* tetragonal Ta3Ga2 (P4/mbm, #127): DFT-r2SCAN ρλ figure of merit along the worst transport axis 28.0 ×10⁻¹⁶ Ω m²
* orthorhombic NbPdSi (Pnma, #62), neutral Nb vacancy defect, Nb-rich conditions: DFT-r2SCAN energy of formation with atoms fixed at their unrelaxed positions 2.55 eV, total magnetic moment change ΔM 0.0 μ_B
* alpha-BaZn2As2 (Pnma, #62), As vacancy defect, Wyckoff position 4c at (0.35, 0.25, 0.04): r2SCAN with HSE06 band edges (remark: further charges may be stable) ZPL position for hole capture by a center of charge -2 0.62 eV, structural relaxation energy after a defect of charge -2 captures a hole 0.25 eV, mean phonon energy ħω for hole capture at q = -2 15 meV, lower bound on the HR factor for hole capture at charge -2 17.0, classical barrier for nonradiative hole capture in charge state -2 0.14 eV, free-to-bound emission peak (radiative hole capture, initial q = -2) 0.37 eV
* tetragonal ordered Zn0.5Cd0.25Hg0.25Se (I-42m, #121): DFT-PBEsol formation energy per atom -0.5 eV atom⁻¹
* trigonal ordered Mg0.5Cd0.25Zn0.25Se (P3m1, #156): DFT-PBEsol volume per atom 26 A^3/atom
* orthorhombic CaFe4O6 (Cmcm, #63): r2SCAN+U vibrational Helmholtz free energy at 50 K 59 meV atom⁻¹, vibrational Helmholtz free energy at 100 K 57 meV atom⁻¹, vibrational Helmholtz free energy at 200 K 49 meV atom⁻¹, vibrational Helmholtz free energy at 298 K 32 meV atom⁻¹, vibrational Helmholtz free energy at 600 K -56 meV atom⁻¹, vibrational Helmholtz free energy at 1000 K -230 meV atom⁻¹
* triclinic C28H10F10 (P-1, #2): r2SCAN+rVV10 shifted to the HSE06 gap computed energy difference ΔE (absorption onset minus band gap) 0.03 eV, lowest photon energy with direct absorption coefficient α_dir ≥ 10 μm⁻¹ 3.61 eV, direct absorption coefficient at 589 nm 0.00 per μm, η_max of an ideal 0.5 μm thick solar cell (direct transitions only) 2.5 %
* rhombohedral ordered In0.5Al0.5As (R3m, #160), substitutional Mg impurity at the Al site, in the growth regime where the defect forms most readily: r2SCAN+rVV10 with HSE06 band edges defect formation energy at mid-gap 0.05 eV
* CaMgZnF6 (P-31c): DFT-r2SCAN (remark: without LO-TO splitting) maximum zone-center phonon frequency (no LO-TO splitting) 527 1/cm
* EuTaO4 (P2/c): DFT-r2SCAN mean Eu on-site force constant 215 N/m, mean Ta on-site force constant 558 N/m, mean O on-site force constant 218 N/m
* cubic SrMgAg4 (F-43m, #216): DFT-r2SCAN Fermi-level DOS projected onto Sr 4d orbitals (per eV per Sr atom) 1.34, Fermi-level DOS projected onto Ag 4d orbitals (per eV per Ag atom) 0.070
* rhombohedral Li4Dy3TmS8 (R-3m, #166): DFT-HSE06 (remark: 4f levels left out) computed bandgap energy 2.9 eV
* Im-3m K(110) on P42/mnm TiO2(110): r2SCAN+rVV10 (remark: this method failed a lab check: work of separation) work of separation per unit area 1.10 J m⁻²
* Ti2NbMo (F-43m): DFT-r2SCAN slope of ln(magnetic moment) vs. ln(volume) 1.20, bulk modulus of elasticity 160 GPa
* NbSnS2Se2 (P-3m1), +1% biaxial strain in the (0001) plane, other dimensions held: r2SCAN+D3(BJ) computed bandgap energy 0.0 eV
* Pnma PdSi(101)/I4/mcm CuAl2(211) junction: r2SCAN+rVV10 work of separation per unit area 2.51 J m⁻², minimum interfacial distance 2.27 angstrom, ΔΦ (film relative to the substrate) 0.628 eV
* hexagonal SrGaSn (P63/mmc, #194): r2SCAN + spin-orbit coupling (remark: The undoped crystal's own electrons and holes change the coefficient by 10 μV/K or more up to 10²¹ per cm³ at 300 K, up to 10²¹ at 600 K and up to 10²¹ at 900 K, and the second set's often at heavier doping and lower temperature too. Those values, of which some even have their sign reversed, hang on the overlap, and on giving electrons and holes the same relaxation time. r2SCAN can close a real gap. HSE06 gives these bands no gap) ratio of electrical conductivity to relaxation time at 300 K without doping 76 ×10¹⁸ per Ω m s, ratio of electrical conductivity to relaxation time at 600 K without doping 77 ×10¹⁸ per Ω m s, ratio of electrical conductivity to relaxation time at 900 K without doping 78 ×10¹⁸ per Ω m s
* LaRuRh2Ga4 (R-3m): DFT-r2SCAN (remark: metallic, and in good metals electrons carry most of the heat) bulk modulus divided by modulus of rigidity 2.05, P-wave velocity VP 4.88 km/s, transverse sound velocity 2.65 km/s, mean sound velocity vm 2.96 km/s, Debye characteristic temperature 341 K, glass limit of κ_lat 0.85 W m-1 K-1
* triclinic C10H20O7 (P-1, #2): r2SCAN+rVV10 Bader partial charge averaged over C sites 0.29 e, Bader partial charge averaged over H sites 0.27 e, Bader partial charge averaged over O sites -1.20 e
* Rb2Na2PuSe4 (C2/m): r2SCAN+rVV10 net magnetic moment μ 0.0 μB per atom
* delta-GaSe (P63mc, #186), substitutional Pb impurity at the Ga site (site 2 of 4), 1 out of 24: r2SCAN+rVV10 (remark: doubtful) total magnetic moment per cell 0.250 μ_B, largest local magnetic moment (spin contribution) 0.036 μ_B
* orthorhombic CaGe2O5, Ca interstitial, in the growth regime where the defect forms most readily: r2SCAN with HSE06 band edges (remark: further charges may be stable) defect formation energy at mid-gap 3.95 eV
* rhombohedral ordered Sn0.5Ge0.5Te (R3m, #160), substitutional N impurity at the Te site, 3a site at (0, 0, 0.78): DFT-HSE06 (1-/0) defect level above the top of the valence band 0.00 eV, (1-/0) defect level below the bottom of the conduction band 0.28 eV
* monoclinic Ca4VF10 (C2/m, #12): r2SCAN+U formation energy per atom -4.0 eV atom⁻¹